Calculated properties

CaV2O2F8 in C2/m; r²SCAN+rVV10; formation energy: -3.25 eV/atom
Sr2NiNbO6 in I4/m; r²SCAN+U; formation energy: -2.72 eV/atom
NaLi2Rh3Se6 in R-3; GGA-PBEsol; formation energy: -0.72 eV/atom
Sr4PbTe4Se in Cm; r2SCAN meta-GGA; formation energy: -1.78 eV/atom
In2(O2)F6 in Fmmm; r²SCAN+rVV10; formation energy: -2.20 eV/atom
IrGaSi6 in R-3; r2SCAN meta-GGA; formation energy: -0.13 eV/atom
fergusonite SmNbO4; r²SCANh; formation energy: -3.46 eV/atom
WRhZn in P4/nmm; r2SCAN meta-GGA; formation energy: -0.22 eV/atom